DFT results

LaVOSe2 [C2/m] | r²SCAN (remark: doubtful) | electronic DOS in a window of about ±0.2 eV centered on the Fermi energy: 0.150 states/eV per atom
Mn₄NiTa₅ [P4/mmm], P = 16 GPa | r2SCAN-L | electronic DOS in a window of about ±0.2 eV centered on the Fermi energy: 0.556 states/eV per atom
CLa₂Mg₂Sb₂ [I4/mmm] | r²SCAN | electronic DOS in a window of about ±0.2 eV centered on the Fermi energy: 0.126 states/eV per atom | arithmetic mean of the Voigt and Reuss shear moduli: 38.53 GPa | VRH Young's modulus: 94.61 GPa | elastic tensor component C11: 117.2 GPa | elastic tensor component C12: 57.11 GPa | elastic tensor component C13: 20.42 GPa
GeSbScTe₄ [R3m] | LDA | electronic DOS in a window of about ±0.2 eV centered on the Fermi energy: 0.122 states/eV per atom | arithmetic mean of the Voigt and Reuss shear moduli: 27.66 GPa | VRH Young's modulus: 68.42 GPa | elastic tensor component C11: 84.03 GPa | elastic tensor component C12: 23.45 GPa | elastic tensor component C13: 29.11 GPa
(100)-oriented MoN₂Ti₃ surface [C2/m], film 8.5 angstroms in thickness | r2SCAN+SOC | electronic DOS in a window of about ±0.2 eV centered on the Fermi energy: 0.595 states/eV per atom
AlB2-type B₂Sc [P6/mmm] | LDA | electronic DOS in a window of about ±0.2 eV centered on the Fermi energy: 0.305 states/eV per atom | average Fermi velocity: 6.045 10⁵ m/s
C₂N₃Ti₅ [Immm], +3% (001) biaxial strain | optB86b-vdW | electronic DOS in a window of about ±0.2 eV centered on the Fermi energy: 0.372 states/eV per atom
Nb₂Ru [P3̄m1] | AM05 | electronic DOS in a window of about ±0.2 eV centered on the Fermi energy: 0.491 states/eV per atom